BaCuCrF7 (space group Cc) by r2SCAN+U shifted to the HSE06 gap => refractive index at 589 nm (at 17° from c) 1.55, refractive index at 589 nm (along b) 1.55, refractive index at 589 nm (at 12° from a) 1.57
francium rubidium iodide (FrRb$_2$I$_3$) (space group P$\bar{3}$m1, no. 164) by r2SCAN+rVV10 shifted to the HSE06 gap => refractive index at 589 nm (across c) 1.74, refractive index at 589 nm (along c) 1.75
potassium sodium lithium hydride (KNa$_2$LiH$_4$) (space group Cmcm, no. 63) by r2SCAN shifted to the HSE06 gap => refractive index at 589 nm (along a) 1.68, refractive index at 589 nm (along b) 1.69, refractive index at 589 nm (along c) 1.69
VHTe$_2$ (space group R3m, no. 160) by r2SCAN+rVV10 shifted to the HSE06 gap => refractive index at 589 nm (across c) 5.14, refractive index at 589 nm (along c) 4.27